Task: estimate the r2SCAN result for the Fe-Pt-Pd compound Fe3Pt2Pd5 [#123] (remark: another spin order may be lower).
Answer: net magnetic moment 11.41 μB per formula unit

Q: What does r2SCAN give for LaNi4B [P6/mmm]?
A: The total magnetic moment is 0.00 μB per formula unit.

Q: What does r2SCAN give for Cr3ZnB [I4/mmm]?
A: The total magnetic moment is 0.00 μB per formula unit.

Q: What does PBE+U give for the cesium gadolinium cadmium selenide CsGdCdSe3 [#63]?
A: The total spin moment is 0.00 μB per formula unit.